First-principles data

NH<sub>4</sub>In<sub>4</sub>IBr<sub>4</sub> [P-4] by an optimally tuned hybrid (PBE-based, with a spin-orbit correction) → theoretical excess of the least direct gap over the band gap, by the optimally tuned hybrid 0.10 eV